| Formula | Symmetry | Method | Remark | Result |
|---|---|---|---|---|
| Ta3ReOs4B2 | P4/mbm | DFT (PBE) | - | unit cell volume (Z = 2) 276.2 Å³; volume per atom 13.81 Å³ |
| ZnMgO2 | No. 166 | DFT (PBEsol) | - | unit cell volume (hexagonal axes) 114.5 Å³; number of atoms in the cell 12; volume per atom 9.541 Å³ |
| Al8Mn4Sc | No. 139 | revPBE | - | unit cell volume 374.3 Å³; number of formula units Z 2; volume per atom 14.40 Å³ |
| Al2SeS | P-6m2 | PBE+D3(BJ) | - | unit cell volume 183.8 Å³; number of formula units Z 2 |
| Ti4MnSr3O12 | No. 137 | r2SCAN+U | - | unit cell volume 463.2 Å³; number of atoms in the cell 40 |
| Nb3VN5 | Cm | DFT (r2SCAN) | - | unit cell volume 194.5 Å³; number of formula units Z 2 |
| BiI2Br | No. 12 | r2SCAN+D4 | - | unit cell volume 669.4 Å³; number of atoms in the cell 16 |
| MoZrSi2C4 | No. 156 | PET-OMat-S (machine-learned potential) | - | unit cell volume (16 atoms) 200.7 Å³ |
| Ta2AgLiTe6 | No. 12 | PET-OMAD-S (machine-learned potential) | - | unit cell volume (Z = 2) 496.2 Å³ |
| FeCr4Nb5 | No. 123 | PET-OMat-S (machine-learned potential) | - | unit cell volume (Z = 1) 148.4 Å³ |
| ZnAgZrC2 | No. 119 | PET-OMAD-S (machine-learned potential) | - | unit cell volume (Z = 2) 183.1 Å³; volume per atom 18.31 Å³ |
| Sn2SSe2Te | No. 156 | rev-vdW-DF2 | - | unit cell volume 163.4 Å³; number of formula units Z 1 |
| UIn3Cl7 | No. 8 | r2SCAN+U | - | unit cell volume 705.8 Å³; number of atoms in the cell 22 |
| Nb2ZrHfO8 | No. 121 | MACE-MPA-0 (machine-learned potential) | - | unit cell volume 268.3 Å³; number of atoms in the cell 24 |
| CuPt | No. 194 | hybrid DFT (HSE06) | - | unit cell volume 55.01 Å³; number of formula units Z 2 |
| ReLaCs2N4 | No. 4 | DFT (r2SCAN) | - | unit cell volume (32 atoms) 725.8 Å³; volume per atom 22.68 Å³ |
| La2O | No. 123 | TM | - | unit cell volume 68.17 Å³; number of atoms in the cell 3 |
| ω-titanium | - | DFT (r2SCAN) | - | unit cell volume (3 atoms) 51.45 Å³ |
| Zn3Co12Fe2La2 | No. 155 | DFT (r2SCAN) | - | unit cell volume (hexagonal axes) 783.8 Å³; number of formula units Z 3; volume per atom 13.75 Å³ |
| MnFe4 | R-3m | DFT (PBEsol) | doubtful | unit cell volume (hexagonal axes) 149.2 Å³; number of atoms in the cell 15; volume per atom 9.949 Å³ |
| MoV4Zr | No. 216 | DFT (PBEsol) | - | unit cell volume (24 atoms) 356.7 Å³; volume per atom 14.86 Å³ |
| NaFe4In2SbO12 | P21/c | r2SCAN+U | - | unit cell volume 468.8 Å³; number of formula units Z 2 |
| GdBaO2 | No. 166 | DFT (r2SCAN) | - | unit cell volume (hexagonal axes, Z = 3) 208.2 Å³ |
| hcp Al | P63/mmc | r2SCAN+D3(BJ)-ATM | - | unit cell volume (2 atoms) 31.59 Å³ |
| Cs3LaNb2O8 | P-3m1 | DFT (r2SCAN) | - | unit cell volume (14 atoms) 303.1 Å³; volume per atom 21.65 Å³ |
| SbF3 | Pnma | DFT (r2SCAN) | - | unit cell volume 260.0 Å³; number of atoms in the cell 16 |
| K4Cu2Sb3Te8 | P-3m1 | DFT (r2SCAN) | - | unit cell volume 561.2 Å³; number of formula units Z 1 |
| B2 RuV | No. 221 | BLYP | - | unit cell volume (2 atoms) 28.25 Å³ |
| MgMn3F8 | Immm | MACE-MPA-0 (machine-learned potential) | - | unit cell volume (24 atoms) 321.7 Å³ |
| WIrSe5 | No. 2 | r2SCAN+rVV10 | - | unit cell volume (56 atoms) 1197 Å³; volume per atom 21.38 Å³ |
| Nb4SiTe4 | Pbam | PET-MAD-S 1.6+D3(BJ) (machine-learned potential) | - | unit cell volume (Z = 4) 928.4 Å³ |
| Mg3BiClI2 | Pm | DFT (r2SCAN) | - | unit cell volume (Z = 1) 260.7 Å³ |